Compound	Space group	Method	Result
Y3Au7Si4	C2/m	r²SCAN	compression modulus 125 GPa
KNaPo5	Cm	r²SCAN+rVV10	intraband plasma frequency 1.96 eV; Fermi-surface rms average of vF 7.31 ×10⁵ m/s; ρ·λ 102 ×10⁻¹⁶ Ω m²; ωp,min 0.82 eV; ωp,max 2.95 eV; product of bulk resistivity and mean free path (ρ0λ) along the optimal axis 50.5 ×10⁻¹⁶ Ω m²